{"compound": "Mn0.75Co0.25Pt3", "space_group": "Pm-3m", "system": "random alloy", "method": "r2SCAN", "mixing energy per atom (ΔE_mix) [meV per atom]": 7.0, "solid-solution interaction parameter W [eV per shared site]": 0.150, "total spin moment per atom [μB per atom]": 1.09, "crystallographic density Dx [g/cc]": 17.93, "excess volume relative to Vegard's law [%]": 0.1}